DFT results

When Cr<sub>8</sub>Mn<sub>3</sub>ZnS<sub>16</sub> (R3m, no. 160) (at 600 K) is calculated with r²SCAN, the lattice thermal conductivity κ<sub>L</sub> in the a direction is 7.0 W/m-K, the lattice thermal conductivity κ<sub>l</sub> in the b direction is 7.0 W/m-K and the LTC along the c-axis is 7.6 W/m-K.